Computed values

Crystal; Symmetry; Method; Result
Pd₅Rh₄Si₄; I4/m; r2SCAN meta-GGA; "field gradient Vzz (Rh) 1.81 ×10²¹ V/m²; field gradient's asymmetry (Rh) 0.82; field gradient Vzz (Si) 3.06 ×10²¹ V/m²; field gradient's asymmetry (Si) 0.46"
YPd4Ga6; P-6m2; r2SCAN meta-GGA; "field gradient Vzz (Y) -4.17 ×10²¹ V/m²; field gradient's asymmetry (Y) 0.00"
LiHgCl3; Cmc21; r²SCAN+rVV10; "field gradient Vzz (Li) 0.092 ×10²¹ V/m²; quadrupole coupling size (Li) 0.089 MHz; highest NQR line (Li) 0.045 MHz"
LiMn(CO3)2; P-1; r²SCAN+U; "field gradient Vzz (Li) -0.135 ×10²¹ V/m²; field gradient's asymmetry (Li) 0.41; quadrupole coupling size (Li) 0.131 MHz; highest NQR line (Li) 0.067 MHz; field gradient Vzz (Mn) -4.20 ×10²¹ V/m²; field gradient's asymmetry (Mn) 0.11"
Cl₆HTl₂V; P2₁/c; r²SCAN+U+rVV10; "field gradient Vzz (Tl) 6.46 ×10²¹ V/m²; field gradient's asymmetry (Tl) 0.77; field gradient Vzz (V) -6.40 ×10²¹ V/m²; field gradient's asymmetry (V) 0.14; quadrupole coupling size (V) 8.05 MHz; highest NQR line (V) 1.72 MHz"
Rb4SrCd3F12; Im-3m; r2SCAN meta-GGA; "field gradient Vzz (Rb) 1.80 ×10²¹ V/m²; field gradient's asymmetry (Rb) 0.00; quadrupole coupling size (Rb) 5.81 MHz; highest NQR line (Rb) 2.91 MHz; field gradient Vzz (Sr) 0.00 ×10²¹ V/m²; field gradient Vzz (Cd) -4.50 ×10²¹ V/m²"
AgNpRbSe₃; Cmcm; r²SCAN+rVV10; "field gradient Vzz (Rb) 1.64 ×10²¹ V/m²; field gradient's asymmetry (Rb) 0.08; quadrupole coupling size (Rb) 5.28 MHz; highest NQR line (Rb) 2.64 MHz; field gradient Vzz (Ag) -2.90 ×10²¹ V/m²; field gradient's asymmetry (Ag) 0.34"
Ir₂RhSr₂; Immm; r2SCAN meta-GGA; "field gradient Vzz (Sr) -7.53 ×10²¹ V/m²; field gradient's asymmetry (Sr) 0.25; quadrupole coupling size (Sr) 55.6 MHz; highest NQR line (Sr) 9.22 MHz; field gradient Vzz (Rh) 6.06 ×10²¹ V/m²"